Computed values

* MgCuAgI4 (space group I-4): r2SCAN cell volume (Z = 2) 492.6 Å³, volume per atom 35.19 Å³
* MgInAlS4 (magnesium indium aluminum sulfide) (space group Imma): r2SCAN cell volume 569.8 Å³, number of formula units Z 4, volume per atom 20.35 Å³
* Ti-Co-In compound Ti2Co2In (space group P4/mbm): PBEsol cell volume (Z = 2) 141.1 Å³, volume per atom 14.11 Å³
* NaLi2Sc3N3Cl3 (space group Cm): r2SCAN+rVV10 cell volume 353.5 Å³, number of formula units Z 2
* Ga2PAs (space group P3m1): PBE cell volume 88.94 Å³, number of formula units Z 1
* Al2SSeTe (space group P1): PBEsol (remark: doubtful: it relaxed to a cell whose proportions differ from the given one's by over 8%) cell volume 129.4 Å³, number of formula units Z 1
* germanium telluride (space group P63/mmc): rev-vdW-DF2 cell volume 109.4 Å³, number of atoms in the cell 4, volume per atom 27.35 Å³
* Ti2SnC MAX phase (space group P63/mmc): HSE06+D3 cell volume (Z = 2) 112.0 Å³
* trigonal Te (space group P3221): r2SCAN cell volume (3 atoms) 108.3 Å³, volume per atom 36.11 Å³
* RbHf2B6 (rubidium hafnium boride) (space group Pbcm): r2SCAN cell volume (Z = 4) 578.2 Å³
* MgZn2Cd2HgTe6 (space group Cm): PBEsol cell volume (Z = 2) 767.1 Å³, volume per atom 31.96 Å³
* Ga6As3PN2 (space group P1): PET-OMat-S (machine-learned potential) cell volume 221.1 Å³, number of atoms in the cell 12
* MgZrPd (space group P-62m): MS0 cell volume (9 atoms) 169.8 Å³, volume per atom 18.87 Å³
* Zr4SiSn (space group I422): PBEsol cell volume 246.7 Å³, number of formula units Z 2
* 6R-CaSi2 (space group R-3m): r2SCAN cell volume (hexagonal axes) 393.7 Å³, number of atoms in the cell 18
* V-Pd-Cu compound V2Pd4Cu3 (space group C2/m): r2SCAN cell volume 244.1 Å³, number of atoms in the cell 18, volume per atom 13.56 Å³